compound	space group	method	result
SnGe	F-43m	PW91	cell volume 243.8 Å³; number of atoms in the cell 8; volume per atom 30.48 Å³
MgHf₃B₈	P6/mmm, hexagonal	r²SCAN	cell volume (Z = 1) 118.3 Å³
ZrTiSn₂S₈	P2, monoclinic	MACE-MPA-0+D3(BJ) (machine-learned potential)	cell volume 258.3 Å³; number of formula units Z 1; volume per atom 21.52 Å³
Be₂Ge₃O₈	Pmn2₁, orthorhombic	r²SCAN	cell volume 229.1 Å³; number of atoms in the cell 26; volume per atom 8.810 Å³
Mg4ZnO5	C2/m	GGA-PBEsol	unit cell volume 188.2 Å³; number of atoms in the cell 20
Zr₃Ir₄Zn	Im3̄m, cubic	r²SCAN	unit-cell volume (16 atoms) 269.0 Å³
TiNb2CN2	P3m1	PET-OMAD-S (machine-learned potential)	volume of the conventional unit cell (Z = 1) 61.91 Å³; volume per atom 10.32 Å³
Al₂Te₅	Cmc2₁, orthorhombic	BEEF-vdW	unit cell volume (28 atoms) 1010 Å³